DFT results

According to r2SCAN+rVV10 with HSE06 band edges, the W(110)/ML GeSe contact (remark: the sheet didn't stay whole; this method failed a lab check: a barrier's change between two contacts, against spectra) has a Φ<sub>Bn</sub> of 0.841 eV and a Φ<sub>Bp</sub> of 1.03 eV. At the r2SCAN with HSE06 band edges level, Pd on ZnS(110) (remark: this method failed a lab check: a barrier's change between two contacts on one III–V crystal; this method failed a lab check: a barrier's change between two nitrides or other such compounds on Si or Ge) shows a Φ<sub>Bn</sub> of 1.62 eV and a Φ<sub>Bp</sub> of 1.74 eV. Experiment gives Pd on ZnS a Schottky barrier for electrons of 1.87 eV (300 K, n-type, highest reported value).